1. Ni₆Zn₂N [P4/mmm, #123]: SG4 conventional cell volume (9 atoms) 95.04 Å³
2. AgBiO(AsO4) [C2/c]: r2SCAN unit cell volume (Z = 4) 478.4 Å³
3. CdYAsSe [R3m, #160]: r2SCAN+rVV10 cell volume (hexagonal axes, 12 atoms) 372.9 Å³, volume per atom 31.08 Å³
4. Co₂MoVAs₄ [P6̄m2, #187]: LDA unit cell volume (Z = 1) 112.4 Å³
5. Ca₃SbN [P6₃/mmc, #194]: r2SCAN+rVV10 unit cell volume 461.8 Å³, number of formula units Z 4, volume per atom 23.09 Å³
6. In [I4/mmm]: PBE unit cell volume (2 atoms) 54.79 Å³
7. Y₂ZrN₃ [I4/mmm, #139]: BEEF-vdW volume of the conventional unit cell (12 atoms) 165.6 Å³
8. zinc blende CdSe: r2SCAN conventional cell volume 231.3 Å³, number of formula units Z 4